DFT results

Crystal & Symmetry & Case & Theory & Remark & Result \\
\hline
ZrTaSb & I4/mmm & - & DFT-r2SCAN & - & formation energy -0.54 eV atom⁻¹ \\
Tb3Ga5 & Pnma & - & DFT-r2SCAN & - & mean net atomic charge of Tb from Bader analysis 1.42 e; mean net atomic charge of Ga from Bader analysis -0.85 e \\
dicalcium germanide (Ca$_{2}$Ge) & Fm-3m & Ca monovacancy (VCa) & DFT-HSE06 & - & trap depth E$_{c}$ − E$_{t}$ (0/2+) 0.64 eV; trap level E$_{t}$ − E$_{v}$ (-/0) 0.51 eV; trap depth E$_{c}$ − E$_{t}$ (-/0) 0.52 eV \\
Mg$_{5}$PtZn$_{4}$ & P4/mmm & - & DFT-r2SCAN & - & DOS at E$_{F}$ with SOC 0.28 per eV per atom; spin-orbit-corrected cohesive energy E$_{coh}$ 2.20 eV atom⁻¹ \\
C7H3AgN2O6(001) surface & P2_1/c, #14 & top layer O, then Ag, from the bulk band edges & DFT-HSE06 & - & surface electron affinity (EA) 4.62 eV \\
Tb$_{11}$Ni$_{4}$In$_{9}$ & Cmmm & - & DFT-r2SCAN & - & In 5p PDOS per atom integrated over occupied states 2.3; occupied In 5p band centre relative to E$_{F}$ -2.20 eV \\
LiScSe$_{2}$ & R-3m & - & DFT-r2SCAN & - & basal-plane hole effective mass 0.42 m₀; m*$_{h}$,∥c 2.4 m₀ \\
HfCuAl$_{2}$ & P4/mmm & - & PET-OMat-S (machine-learned potential) & without LO-TO splitting & ω$_{max}$(Γ) 331 cm⁻¹ \\
HfGeN2O & I4mm & - & SCAN+rVV10 & - & formation energy -1.36 eV atom⁻¹ \\
Pd$_{3}$Te & Fm-3m & - & DFT-r2SCAN & - & DOS at E$_{F}$ with SOC 0.42 per eV per atom \\
Sr$_{3}$Ca$_{3}$As$_{4}$Bi$_{2}$ & P-62m & - & DFT-HSE06 & - & calculated bandgap energy 0.18 eV \\
Nd$_{6}$Mg$_{23}$C & Fm-3m & - & DFT-r2SCAN & - & incompressibility 42 GPa \\
CsTbZnSe$_{3}$ & Cmcm & Cs monovacancy (VCs), optimal growth conditions for forming the defect & r2SCAN+rVV10 with HSE06 band edges & further charges may be stable & defect formation enthalpy with the Fermi energy at midgap 0.29 eV \\
B$_{6}$As(10-11) [R-3m] contacted by TaAs$_{2}$(100) [C2/m] & - & - & r2SCAN+rVV10 with HSE06 band edges & this method failed a lab check: a barrier's change between two metals on one substrate & Schottky barrier Φ$_{n}$ 1.29 eV; Schottky barrier Φ$_{p}$ 2.11 eV \\
YPdAs & Pnma & - & DFT-r2SCAN & may be too low, without LO-TO splitting & maximum phonon wavenumber 228 cm⁻¹ \\
CuHTe & P-1 & - & r2SCAN+rVV10 & - & average Bader volume of Cu 13.0 Å³; average Bader volume of H 9.0 Å³; average Bader volume of Te 34.5 Å³ \\